First-principles data

Q: What does DFT (r2SCAN) give for Ca4Ga3Si (space group Pmm2)?
A: The 44 component of the elastic stiffness tensor in Voigt notation is 27.0 GPa, the 55 component of the elastic stiffness tensor in Voigt notation is 34.3 GPa and the 66 component of the elastic stiffness tensor in Voigt notation is 40.4 GPa.

Task: estimate the DFT (r2SCAN) result for Sr2PtAu3Ge4 (space group P-4m2).
Answer: Pt 5d electron count per atom (filled states) 9.1, normalized first moment of the occupied Pt 5d projected density of states about EF -3.32 eV, Au 5d electron count per atom (filled states) 9.6, normalized first moment of the occupied Au 5d projected density of states about EF -5.30 eV, Ge 4s electron count per atom (filled states) 1.7 and normalized first moment of the occupied Ge 4s projected density of states about EF -8.64 eV